Gd3CdAlS7 (P6_3, #173), at 600 K by r2SCAN meta-GGA → phonon thermal conductivity 0.84 W m⁻¹ K⁻¹, monoisotopic lattice thermal conductivity 0.85 W m⁻¹ K⁻¹, lattice thermal conductivity of a polycrystal with 100 nm grains 0.74 W m⁻¹ K⁻¹, phonon thermal diffusivity Dph 0.45 mm²/s, volumetric heat capacity at constant volume 1.86 MJ/(m³ K), heat-capacity-weighted anharmonic linewidth-to-frequency ratio in percent 5.8
Sr2CrVO6 (Fm-3m, #225), at 600 K by r²SCAN+U → phonon thermal conductivity 4.5 W m⁻¹ K⁻¹, monoisotopic lattice thermal conductivity 4.5 W m⁻¹ K⁻¹, lattice thermal conductivity of a polycrystal with 100 nm grains 3.8 W m⁻¹ K⁻¹, phonon thermal diffusivity Dph 1.3 mm²/s, volumetric heat capacity at constant volume 3.42 MJ/(m³ K), heat-capacity-weighted anharmonic linewidth-to-frequency ratio in percent 5.3
ZnMnGa4S8 (P-4), at 300 K by r2SCAN meta-GGA → a-axis lattice thermal conductivity 10 W m⁻¹ K⁻¹, κ_lat (b axis) 10 W m⁻¹ K⁻¹, κL along c 14 W m⁻¹ K⁻¹
AuIrS2 (R-3m, #166), at 300 K by r2SCAN meta-GGA → phonon thermal conductivity 38 W m⁻¹ K⁻¹, monoisotopic lattice thermal conductivity 38 W m⁻¹ K⁻¹, lattice thermal conductivity of a polycrystal with 100 nm grains 15 W m⁻¹ K⁻¹, phonon thermal diffusivity Dph 20 mm²/s, volumetric heat capacity at constant volume 1.88 MJ/(m³ K), heat-capacity-weighted anharmonic linewidth-to-frequency ratio in percent 0.42
CuMn2CrO6 (P1, #1), at 300 K by r²SCAN+U → a-axis lattice thermal conductivity 13 W m⁻¹ K⁻¹, κ_lat (b axis) 13 W m⁻¹ K⁻¹, κL along c 13 W m⁻¹ K⁻¹
PtSnS4 (C2/m, #12), at 300 K by r²SCAN+rVV10 → phonon thermal conductivity 28 W m⁻¹ K⁻¹, monoisotopic lattice thermal conductivity 29 W m⁻¹ K⁻¹, lattice thermal conductivity of a polycrystal with 100 nm grains 12 W m⁻¹ K⁻¹, phonon thermal diffusivity Dph 16 mm²/s, volumetric heat capacity at constant volume 1.76 MJ/(m³ K), heat-capacity-weighted anharmonic linewidth-to-frequency ratio in percent 0.65
Ta2Se (P4/nmm, #129), at 600 K by r²SCAN+rVV10 (remark: metallic, and in good metals electrons carry most of the heat; by r2SCAN, their part is 5.2 W/(m K) at 300 K; the lattice part leaves out scattering by electrons, so may be too high) → a-axis lattice thermal conductivity 8.0 W m⁻¹ K⁻¹, κ_lat (b axis) 8.0 W m⁻¹ K⁻¹, κL along c 0.82 W m⁻¹ K⁻¹
GdBi2O4Br (P4/mmm, #123), at 600 K by r2SCAN meta-GGA → phonon thermal conductivity 3.1 W m⁻¹ K⁻¹, monoisotopic lattice thermal conductivity 3.1 W m⁻¹ K⁻¹, lattice thermal conductivity of a polycrystal with 100 nm grains 2.6 W m⁻¹ K⁻¹, phonon thermal diffusivity Dph 1.4 mm²/s, volumetric heat capacity at constant volume 2.25 MJ/(m³ K), heat-capacity-weighted anharmonic linewidth-to-frequency ratio in percent 6.6
EuBi2O4Br (P4/mmm), at 600 K by r2SCAN meta-GGA → a-axis lattice thermal conductivity 4.8 W m⁻¹ K⁻¹, κ_lat (b axis) 4.8 W m⁻¹ K⁻¹, κL along c 0.89 W m⁻¹ K⁻¹
Mg4TeSe2S (P-4m2), at 600 K by r²SCAN+rVV10 → phonon thermal conductivity 4.3 W m⁻¹ K⁻¹, monoisotopic lattice thermal conductivity 4.4 W m⁻¹ K⁻¹, lattice thermal conductivity of a polycrystal with 100 nm grains 2.9 W m⁻¹ K⁻¹, phonon thermal diffusivity Dph 2.8 mm²/s, volumetric heat capacity at constant volume 1.51 MJ/(m³ K), heat-capacity-weighted anharmonic linewidth-to-frequency ratio in percent 2.3
AgGaGeSe4 (I-4, #82), at 600 K by r²SCAN+rVV10 → phonon thermal conductivity 0.98 W m⁻¹ K⁻¹, monoisotopic lattice thermal conductivity 0.98 W m⁻¹ K⁻¹, lattice thermal conductivity of a polycrystal with 100 nm grains 0.74 W m⁻¹ K⁻¹, phonon thermal diffusivity Dph 0.61 mm²/s, volumetric heat capacity at constant volume 1.61 MJ/(m³ K), heat-capacity-weighted anharmonic linewidth-to-frequency ratio in percent 5.0
Sr3CaMn2O8 (P4mm, #99), at 300 K by r²SCAN+U → phonon thermal conductivity 4.4 W m⁻¹ K⁻¹, monoisotopic lattice thermal conductivity 4.4 W m⁻¹ K⁻¹, lattice thermal conductivity of a polycrystal with 100 nm grains 3.5 W m⁻¹ K⁻¹, phonon thermal diffusivity Dph 1.6 mm²/s, volumetric heat capacity at constant volume 2.67 MJ/(m³ K), heat-capacity-weighted anharmonic linewidth-to-frequency ratio in percent 4.8
ZnGeN2 (P2_1/c, #14), at 300 K by r2SCAN meta-GGA → phonon thermal conductivity 38 W m⁻¹ K⁻¹, monoisotopic lattice thermal conductivity 40 W m⁻¹ K⁻¹, lattice thermal conductivity of a polycrystal with 100 nm grains 11 W m⁻¹ K⁻¹, phonon thermal diffusivity Dph 15 mm²/s, volumetric heat capacity at constant volume 2.48 MJ/(m³ K), heat-capacity-weighted anharmonic linewidth-to-frequency ratio in percent 0.84
BaSnP2Se8 (P-3, #147), at 300 K by r²SCAN+rVV10 → a-axis lattice thermal conductivity 0.53 W m⁻¹ K⁻¹, κ_lat (b axis) 0.53 W m⁻¹ K⁻¹, κL along c 0.42 W m⁻¹ K⁻¹
ordered Hg0.25Cd0.75Te (P-43m, #215), at 300 K by r²SCAN+rVV10 → phonon thermal conductivity 1.2 W m⁻¹ K⁻¹, monoisotopic lattice thermal conductivity 1.2 W m⁻¹ K⁻¹, lattice thermal conductivity of a polycrystal with 100 nm grains 0.90 W m⁻¹ K⁻¹, phonon thermal diffusivity Dph 1.0 mm²/s, volumetric heat capacity at constant volume 1.17 MJ/(m³ K), heat-capacity-weighted anharmonic linewidth-to-frequency ratio in percent 4.1
Cu2FeGeSe4 (I-42m, #121), at 300 K by r2SCAN meta-GGA → a-axis lattice thermal conductivity 7.1 W m⁻¹ K⁻¹, κ_lat (b axis) 7.1 W m⁻¹ K⁻¹, κL along c 6.3 W m⁻¹ K⁻¹